Simulation summary

WC gives tetragonal WRu₂Cu (P4/mmm) (remark: doubtful: it includes the strain energy of another functional's geometry) a ΔHf of 0.22 eV/atom.
HSEsol gives mullite-type Bi₂Fe₄O₉ a ΔHf of -1.59 eV/atom.
vdW-DF3-opt1 predicts that H8N2ClF (F-43m) has a ΔHf of -0.79 eV/atom.
r2SCAN predicts that hexagonal Nb₂PdSn₂ (P6₃/mmc) has a ΔHf of -0.05 eV/atom.
r2SCAN predicts that InGe3N3 (P21/m) has a ΔHf of -0.04 eV/atom.
r2SCAN+rVV10 gives rhombohedral Sr₂CuSi (R3m) a ΔHf of -0.34 eV/atom.
PBEsol gives K2NaPb2Cl8 (P-1) (remark: doubtful: it relaxed to a cell whose proportions differ from the given one's by over 8%) a ΔHf of -1.41 eV/atom.
r2SCAN+U gives BiNiO4 (I41md) a ΔHf of -0.92 eV/atom.
r2SCAN+rVV10 gives rhombohedral stannum indium sulfide (R3m) a ΔHf of -0.70 eV/atom.
PBEsol gives monoclinic Mg₂Zn₃SSe₄ (Cm) a ΔHf of -0.91 eV/atom.
SevenNet-0 (machine-learned potential) gives monoclinic SrBiO₂Br (P2₁/m) a ΔHf of -2.01 eV/atom.
r2SCAN gives Cu2(OH)3Cl (C2/m) a ΔHf of -0.91 eV/atom. When Cu4Cl2(OH)6 (atacamite, Pnma) is measured, the formation enthalpy is -396.2 kcal/mol.
r2SCAN gives tetragonal Gd₂Re₃Si₅ (P4/mnc) a ΔHf of -0.60 eV/atom.
r2SCAN predicts that Zr15RuO32 (P1) has a ΔHf of -3.53 eV/atom.
WC predicts that MgCdZn2S4 (P3m1) (remark: doubtful: it includes the strain energy of another functional's geometry) has a ΔHf of -0.91 eV/atom.
LDA predicts that monoclinic C₂HgN₂Se₂ (C2/m) (remark: doubtful: it includes the strain energy of another functional's geometry) has a ΔHf of 0.46 eV/atom.
r2SCAN gives tetragonal Ti₂Bi (I4/mmm) a ΔHf of -0.19 eV/atom.
r2SCAN predicts that hexagonal Ti₆O₉(BO₃)N (P-6) has a ΔHf of -2.97 eV/atom.
r2SCAN predicts that cubic MgScCuSn (F-43m) has a ΔHf of -0.28 eV/atom.
r2SCAN predicts that triclinic Na₃Mn₂InS₆ (P-1) has a ΔHf of -1.11 eV/atom.
HSE06 gives orthorhombic Rh₂AgZn₃ (Cmmm) a ΔHf of -0.46 eV/atom.
r2SCAN predicts that monoclinic Nb₂Cr₂C₃ (C2/m) has a ΔHf of -0.36 eV/atom.
r2SCAN+rVV10 gives monoclinic Co₂ZnGa₄Ge (P2) a ΔHf of -0.14 eV/atom.
r2SCAN predicts that hexagonal Sc₄AuC₂P (P-6m2) has a ΔHf of -0.87 eV/atom.
r2SCAN predicts that MgPd2 (C2/m) has a ΔHf of -0.57 eV/atom.
r2SCAN+rVV10 predicts that Cs5Br4F (I4) has a ΔHf of -2.16 eV/atom.
PET-MAD-S 1.6 (machine-learned potential) predicts that NaBaLaBr6 (P3) has a ΔHf of -2.40 eV/atom.
r2SCAN gives orthorhombic Ca₂Cu₂Te₃ (Pnma) a ΔHf of -1.03 eV/atom.
r2SCAN gives Ag2Ga (Cmcm) a ΔHf of 0.01 eV/atom.
r2SCAN gives tetragonal ZrNb₄Mn₅ (P4/mmm) a ΔHf of 0.04 eV/atom.
r2SCAN+rVV10 predicts that trigonal MgSnTe₂ (P3m1) has a ΔHf of -0.59 eV/atom.
r2SCAN gives hexagonal Zr₇W₂Ge₂C₈ (P6₃/mmc) a ΔHf of -0.69 eV/atom.